Simulation summary

Compound & Space group & Method & Result \\
\hline
BeCl$_4$InRb & P2$_1$/m, no. 11 & r²SCAN+rVV10 & energy separation ΔE to the next valence band 0.00 eV \\
Rb2TlCl3 & Immm & hybrid DFT (HSE06) & theoretical band gap 4.91 eV \\
Pm2(CN2)S2 & C2/m & r²SCAN shifted to the HSE06 gap & index of refraction for b-polarized light (589 nm) 2.23; principal index of refraction at λ = 589 nm with vibration direction 21° from c 2.29; refractive index at 589 nm in a direction 13° from the a axis 2.63 \\
Sb(0001) on VN(110) (rock salt structure) & - & r²SCAN+rVV10 & interface separation energy 1.20 J m⁻²; work of adhesion (limited to the metal's work of cohesion) 0.60 J m⁻²; Young's contact angle 0 deg; film–substrate separation 2.31 Å \\